crystal & symmetry & system & theory & remark & result & measured \\
\hline
Li$_2$Ca$_7$Mg$_{12}$P$_{12}$S$_2$ & P3m1, trigonal & - & HSE06 & - & mean atomic volume 21.1 Å^3/atom & - \\
Mg$_2$IrPt & Fm$\bar{3}$m, cubic & - & r2SCAN & metallic, and in good metals electrons carry most of the heat & bulk-to-shear modulus ratio 1.95; P-wave velocity V$_P$ 4.56 km/s; v$_t$ 2.52 km/s; average elastic wave velocity v$_m$ 2.81 km/s; Debye temperature θ$_D$ 339 K; lower limit of lattice thermal conductivity 0.88 W/(m·K) & - \\
Ag$_4$V$_2$O$_7$ (silver pyrovanadate) & Pbca, orthorhombic & - & RPBE & it relaxed far from the starting structure & ΔH$_f$ -1.28 eV/atom & - \\
CaInSb & Cmcm & - & r²SCAN+rVV10 & - & average Bader charge of Ca 1.42 e; average Bader charge of In 0.02 e; average Bader charge of Sb -1.44 e & - \\
CmHTe & P$\bar{6}$m2, hexagonal & - & r2SCAN & - & calculated band gap 1.71 eV & - \\
Mg$_2$NiS$_4$ & Imma, orthorhombic & - & PBEsol+DMFT & - & largest long-lived d-shell local moment in the paramagnetic state 0.092 Bohr magnetons; largest instantaneous d-shell magnetic moment 1.042 Bohr magnetons; quasiparticle mass renormalization 1.065 & - \\
Pa$_2$CrSi$_2$ & Cmmm, orthorhombic & - & r2SCAN & - & net magnetization 0.00 μB/atom & - \\
Pd$_3$Ga$_7$ & Im$\bar{3}$m, cubic & holes & r²SCAN+SOC & The undoped crystal's own electrons and holes change the coefficient by 10 μV/K or more up to 10²¹ per cm³ at 300 K, up to 10²¹ at 600 K and up to 10²¹ at 900 K, and the second set's often at heavier doping and lower temperature too. Those values hang on the overlap, and on giving electrons and holes the same relaxation time. HSE06 gives these bands no gap & thermopower at room temperature for a doping level of 1e+18 cm⁻³ 2 μV K⁻¹; thermopower at room temperature for a doping level of 1e+19 cm⁻³ 2 μV K⁻¹; thermopower at room temperature for a doping level of 1e+20 cm⁻³ 1 μV K⁻¹; thermopower at room temperature for a doping level of 1e+21 cm⁻³ 2 μV K⁻¹ & - \\
Sc$_2$Ni$_3$ & Cmce, orthorhombic & - & r2SCAN & - & ΔH$_f$ -0.44 eV/atom & - \\
As2K3Na2Rb & P3m1, no. 156 & - & r2SCAN & - & mean atomic volume 33.2 Å^3/atom & - \\
La$_3$Rh$_2$AgIn$_3$ & P$\bar{6}$2m, hexagonal & - & r2SCAN & - & volume-normalized absorption cross section of a small nanosphere in water (400–700 nm) 16 μm²/μm³; volume-normalized absorption cross section of a small nanosphere in water (700–1350 nm) 5.5 μm²/μm³ & - \\
ZnSeO3 & Pnma & - & r²SCAN+rVV10 & - & ρ 5.67 g/cc; energy above the lowest-energy combination of other phases 22 meV/atom; cohesive energy E$_c$ 3.80 eV/atom & ZnSeO3 (α): density 3.94 g/cm³ \\
Ni5Zn2As & I4/mmm & - & r2SCAN & - & resistivity–mean free path product along the worst axis 11.9 ×10⁻¹⁶ Ω m² & - \\
RbO$_3$ (rubidium ozonide) & P2$_1$/c, monoclinic & (001) surface plane, O-terminated, with O and Rb beneath, from the bulk band edges & HSE06 & - & surface electron affinity χ 3.14 eV & - \\
Cu3SbS4 & Pmn21 & - & HSE06 & - & DOS within ~0.4 eV of E$_F$ 0.007 states/eV per atom & - \\
Co$_6$Al$_5$Si & Cmmm, orthorhombic & - & r2SCAN & - & max. atomic-sphere spin moment m$_s$ 0.68 Bohr magnetons & - \\
Mg3Ni2Sn & Fd-3m & - & r2SCAN & - & principal component of the electric field gradient at the magnesium site -1.54 ×10²¹ V/m²; asymmetry parameter of the electric field gradient at Mg 0.15; absolute value of eQV_zz/h at the magnesium nucleus 7.41 MHz; maximum magnesium nuclear quadrupole resonance (NQR) frequency 2.21 MHz; principal component of the electric field gradient at the nickel site -2.11 ×10²¹ V/m²; asymmetry parameter of the electric field gradient at Ni 0.00 & - \\
Au8GeSb2 & C2/m & 121Sb Mössbauer spectrum & r2SCAN & - & Sb Mössbauer isomer shift with respect to InSb -3.54 mm/s; Sb quadrupole coupling constant -1.40 mm/s; principal component of the electric field gradient at the antimony site 3.20 ×10²¹ V/m²; asymmetry parameter of the electric field gradient at Sb 0.68 & - \\
AgCd$_2$InSe$_4$ & I$\bar{4}$2m, tetragonal & neutral Cd-site vacancy, under cadmium-rich conditions & r²SCAN+rVV10 & - & E$_f$ 3.02 eV & - \\
C14H14ClNO4 & P-1 & - & r²SCAN+rVV10 & - & energy above the convex hull 268 meV/atom; cohesive energy E$_c$ 4.90 eV/atom; ρ 1.56 g/cc & - \\
Zn$_2$TaMoO$_6$ & P2$_1$/m, monoclinic & - & r²SCAN+U & - & absolute value of eQV_zz/h at the molybdenum nucleus 2.41 MHz; maximum molybdenum nuclear quadrupole resonance (NQR) frequency 0.657 MHz & - \\
NiPu2ZrS5 & Cmc21 & - & r2SCAN & - & max. atomic-sphere spin moment m$_s$ 4.78 Bohr magnetons; average spin splitting in the highest 1 eV of occupied states 0.008 eV; avg. spin splitting (CBM to CBM + 1 eV) 0.006 eV; maximum current spin polarization 11 % & - \\
Fe$_3$Ru & Fm$\bar{3}$m, cubic & - & r2SCAN & - & ΔH$_f$ 0.05 eV/atom & - \\
Ba$_2$H$_3$Br & P$\bar{3}$m1, trigonal & - & DD-RSH-CAM & - & calculated smallest direct gap 4.298 eV & - \\
Mg$_2$IrAu & P4/mmm, tetragonal & - & r2SCAN & - & mean Bader basin volume V$_{Bader}$ of Mg 5.1 Å3; mean Bader basin volume V$_{Bader}$ of Ir 27.4 Å3; mean Bader basin volume V$_{Bader}$ of Au 25.5 Å3 & - \\
Ba2I3Br & P-3m1 & - & r²SCAN-L & doubtful: the result may have an error that comes from the set-up or the analysis & average electron effective mass 0.49 m_0 & - \\
GaSb (gallium antimonide) & I$\bar{4}$m2, tetragonal & - & HSEsol & - & DOS within ~0.2 eV of E$_F$ 0.335 states/eV per atom; average electron speed at the Fermi level 13.90 10⁵ m/s & - \\
Ba3Sb2O & Pbam & Pb substituting for Sb (site 2 of 2), 1 in 16 & PBEsol & doubtful & ΔE$_{sub}$ 1.17 eV & - \\
amorphous Ge15Se65Te20 & - & - & r²SCAN with HSE06's shift & a learned potential made the glass & refractive index (1550 nm) 2.969 & - \\
(11$\bar{2}$0)-oriented BaPdO$_3$ surface & P6$_3$mc, hexagonal & t$_{film}$ = 5.7 Å & r²SCAN+rVV10 & - & surface ionization potential (IP) 4.88 eV & - \\
Ag$_2$CdGeS$_4$ & Pmn2$_1$, orthorhombic & Cr-for-Ge substitution & r²SCAN with HSE06 band edges & - & (0/1+) defect level above the top of the valence band 0.37 eV; (0/1+) defect level below the bottom of the conduction band 1.38 eV; (1−/0) defect level above the top of the valence band 1.47 eV; (1−/0) defect level below the bottom of the conduction band 0.28 eV & - \\
Y2Au2GeSi & P-6m2 & - & r2SCAN & - & bare intraband plasma frequency ħω_p 3.15 eV; smallest principal value of unscreened ħω_p 2.88 eV; lowest plasmon excitation energy 14.23 eV; plasmonic figure of merit −ε′/ε″ at 633 nm 0.16; solar absorptance of an opaque sample 47 %; T$_{lum}$ (film thickness 10 nm) 32 % & - \\